First-principles data

crystal  symmetry  method  unit cell volume [Å³]  number of formula units Z
MnPtNi4  P2/m, monoclinic  r2SCAN+rVV10  70.65  1